Formula	Symmetry	Method	Result
La4Hf3O12	R-3	r²SCAN	shear modulus μ 81 GPa; elastic modulus 206 GPa
CaY2HfO6	R3	r²SCAN	shear modulus μ 66.4 GPa; elastic modulus 172 GPa; Poisson ratio 0.30; calculated density 5.86 g/cm^3; bulk modulus of elasticity 138 GPa; elastic anisotropy index Aᵁ 0.25